Computed values

With GGA-PBEsol, we obtain for the lithium magnesium platinum germanide LiMgPtGe (F4̄3m) (wavelength: 633, thickness: 10) a color coordinate a* of -4, a b* value of -19, a CIE 1976 a,b chroma of 19, a fraction of incident solar radiation absorbed by a flat surface of 41 %, a daylight transmittance at a film thickness of 10 nm of 57 % and a width of the energy window where the principal components of Re ε differ in sign of 0.00 eV.